Calculated properties

Compound & Symmetry & Functional & Result \\
\hline
LiMnSnS4 & Imma & DFT (PBE) & cell volume (28 atoms) 553.3 Å³; volume per atom 19.76 Å³ \\
In8Sn3 & C2/m, monoclinic & DFT (r2SCAN) & cell volume V (Z = 2) 588.3 Å³; volume per atom 26.74 Å³ \\
AlGaO3 & R32, rhombohedral & DFT (PBEsol) & conventional cell volume (hexagonal axes) 274.8 Å³; number of atoms in the cell 30 \\
CoIrNi2 & P4/mmm, tetragonal & DFT (r2SCAN) & unit cell volume 47.25 Å³; number of formula units Z 1; volume per atom 11.81 Å³ \\